DFT results

hybrid DFT (HSE06) run on Hf₀.₂₅₇Zr₀.₇₄₃S₂ (P3̄m1, no. 164), random-alloy phase finished: calculated Eg^SOC = 1.70 eV, lowest direct bandgap Eg^dir at the computed k-points = 2.45 eV, calculated band gap bowing parameter = 0.09 eV